Calculated properties

trigonal Po1 Se2 (P$\bar{3}$m1, No. 164), temperature: 600, bands: hse06, carriers: electrons, doping: 19
functional: perturbation theory (r2SCAN)
high-frequency dielectric constant used as input to AMSET: 18.0

monoclinic Ba3 In2 P4 (C2/c, No. 15)
functional: perturbation theory (r2SCAN)
high-frequency dielectric constant used as input to AMSET: 8.5

Ba2AgAsTe (P63/mmc), temperature: 300, bands: hse06, carriers: holes, doping: 19
functional: perturbation theory (r2SCAN)
high-frequency dielectric constant used as input to AMSET: 8.9

Bi2Ta3Te5 (I-43m), temperature: 600, bands: hse06, carriers: holes, doping: 19
functional: perturbation theory (r2SCAN)
high-frequency dielectric constant used as input to AMSET: 22.7

orthorhombic Hg1 Se4 Zn3 (Pmn2$_1$, No. 31)
functional: perturbation theory (r2SCAN)
high-frequency dielectric constant used as input to AMSET: 7.2

orthorhombic Cu2 Te3 Ti1 (Imm2, No. 44), temperature: 600, bands: hse06, carriers: holes, doping: 19
functional: perturbation theory (r2SCAN)
high-frequency dielectric constant used as input to AMSET: 11.3

NaAlTe3 (Pnma), temperature: 600, bands: hse06, carriers: electrons, doping: 19
functional: perturbation theory (r2SCAN)
high-frequency dielectric constant used as input to AMSET: 6.3

trigonal Bi4 Mg1 Te7 (P$\bar{3}$m1, No. 164)
functional: perturbation theory (r2SCAN)
high-frequency dielectric constant used as input to AMSET: 19.4

orthorhombic As1 Sb1 Zn2 (Pca2$_1$, No. 29), temperature: 600, bands: hse06, carriers: holes, doping: 19
functional: perturbation theory (r2SCAN)
high-frequency dielectric constant used as input to AMSET: 19.9

cubic Bi1 Rh1 Te1 (P2$_1$3, No. 198)
functional: perturbation theory (r2SCAN)
high-frequency dielectric constant used as input to AMSET: 32.4

orthorhombic As1 La1 S1 (Pnma, No. 62), temperature: 900, bands: hse06, carriers: electrons, doping: 19
functional: perturbation theory (r2SCAN)
high-frequency dielectric constant used as input to AMSET: 11.3

ZnAlPSe (Pca21), temperature: 900, bands: hse06, carriers: holes, doping: 19
functional: perturbation theory (r2SCAN)
high-frequency dielectric constant used as input to AMSET: 6.8

monoclinic Ag1 Te7 (C2, No. 5), temperature: 600, bands: hse06, carriers: electrons, doping: 19
functional: perturbation theory (r2SCAN)
high-frequency dielectric constant used as input to AMSET: 26.6